Formula	Space group	Functional	Remark	Result
Ba$_{3}$F$_{2}$Sn$_{4}$	I4/mmm, tetragonal	r2SCAN+rVV10	-	volume of the conventional unit cell (Z = 2) 569.2 Å³
Ge$_{2}$LuRu$_{4}$Si$_{2}$Y	Amm2, orthorhombic	rev-vdW-DF2	-	unit cell volume 339.1 Å³; number of formula units Z 2
Li2AgAuHfS4	I222	PET-OMAD-S+D3(BJ) (machine-learned potential)	-	conventional cell volume 350.8 Å³; number of formula units Z 2
O$_{12}$Rh$_{2}$Y$_{5}$	C2/m, monoclinic	MACE-MPA-0 (machine-learned potential)	-	unit-cell volume 511.1 Å³; number of formula units Z 2; volume per atom 13.45 Å³
AsAuO$_{2}$Ti$_{4}$	P$\bar{6}$m2, hexagonal	r2SCAN	-	unit-cell volume (Z = 1) 106.5 Å³; volume per atom 13.31 Å³
Cd3Hg3Se2Te4	Cm	PBEsol	-	conventional cell volume 774.5 Å³; number of formula units Z 2; volume per atom 32.27 Å³
H$_{3}$Li$_{3}$Pt$_{2}$	I4/mmm, tetragonal	PBEsol	-	conventional cell volume (16 atoms) 153.0 Å³; volume per atom 9.560 Å³
Heusler Co$_{2}$MnSi	Fm$\bar{3}$m, cubic	MACE-MPA-0 (machine-learned potential)	-	unit-cell volume (16 atoms) 176.2 Å³; volume per atom 11.01 Å³
Cd$_{3}$CoF$_{9}$Rb	Cc, monoclinic	PBE+U	-	unit cell volume 1063 Å³; number of atoms in the cell 56
NSi	Cmc2$_{1}$, orthorhombic	HSE06	-	conventional cell volume (Z = 8) 201.1 Å³
CaGa$_{2}$Pd$_{3}$	P6/mmm, hexagonal	r2SCAN	-	unit cell volume 106.7 Å³; number of formula units Z 1; volume per atom 17.78 Å³
CdHg$_{3}$Se$_{4}$	I$\bar{4}$2m, tetragonal	PET-MAD-S 1.6+D3(BJ) (machine-learned potential)	-	cell volume 464.6 Å³; number of formula units Z 2; volume per atom 29.04 Å³
As$_{2}$Se$_{7}$Sr$_{10}$	P2$_{1}$/c, monoclinic	r2SCAN	-	cell volume (Z = 4) 2427 Å³
Cd$_{3}$Hg$_{8}$IrS$_{4}$Te$_{8}$	Cm, monoclinic	r2SCAN+rVV10	-	volume of the unit cell (Z = 2) 1444 Å³
Pb$_{4}$SSeSn$_{2}$Te$_{4}$	Cm, monoclinic	PET-OMat-S (machine-learned potential)	-	conventional cell volume 784.0 Å³; number of formula units Z 2
K2GeH6	Fm-3m	r2SCAN	-	conventional cell volume (Z = 4) 484.9 Å³
Sb$_{3}$ScSe$_{2}$Te$_{4}$	R3m, rhombohedral	LDA	-	unit-cell volume (hexagonal axes) 861.9 Å³; number of formula units Z 3
C40 Ge$_{2}$Ta	P6$_{4}$22, hexagonal	OFR2	-	volume of the conventional unit cell (Z = 3) 142.7 Å³
CN$_{2}$NbTi$_{2}$	I4mm, tetragonal	PET-OMat-S (machine-learned potential)	-	unit-cell volume (Z = 2) 124.3 Å³; volume per atom 10.36 Å³
Al3BP4	R3m	r2SCAN	-	conventional cell volume (hexagonal axes, 24 atoms) 441.7 Å³
Ag$_{3}$O	P$\bar{3}$1m, trigonal	r2SCAN	-	volume of the unit cell (Z = 2) 122.2 Å³
Cs$_{2}$Na$_{4}$Rb$_{2}$S$_{3}$Se	I4mm, tetragonal	MACE-MPA-0 (machine-learned potential)	-	unit cell volume 740.1 Å³; number of formula units Z 2
AgO$_{5}$PTc	C2/c, monoclinic	r2SCAN	-	cell volume V (Z = 4) 383.0 Å³; volume per atom 11.97 Å³
AgInO	Cmme, orthorhombic	SevenNet-l3i5 (machine-learned potential)	doubtful: it relaxed to a cell whose proportions differ from the given one's by over 8%	unit cell volume 237.6 Å³; number of atoms in the cell 12
CeSi	Pnma, orthorhombic	PET-OMat-S (machine-learned potential)	-	cell volume (8 atoms) 186.2 Å³; volume per atom 23.28 Å³
Ba$_{8}$Ca$_{8}$F$_{56}$Mo$_{7}$Po	P1, triclinic	r2SCAN+U	-	cell volume V 1222 Å³; number of atoms in the cell 80; volume per atom 15.28 Å³
RuZnZr$_{2}$	P4/mmm, tetragonal	vdW-DF3-opt1	-	unit cell volume (Z = 1) 69.90 Å³
Hf4NbMoSe6Te6	P1	rVV10	-	volume of the conventional unit cell 495.4 Å³; number of atoms in the cell 18; volume per atom 27.52 Å³
ordered Cd$_{0.25}$Zn$_{0.75}$Te	P3m1, trigonal	bond-order (force field)	-	volume of the unit cell 231.4 Å³; number of atoms in the cell 8; volume per atom 28.93 Å³
YIn3O6	C2	r2SCAN	-	cell volume 2171 Å³; number of formula units Z 16
ORe$_{2}$Ti$_{3}$V	Fd$\bar{3}$m, cubic	r2SCAN	-	unit cell volume 1547 Å³; number of atoms in the cell 112
PtAg2Cu4	R3m	EAM (force field)	-	cell volume (hexagonal axes, Z = 3) 290.9 Å³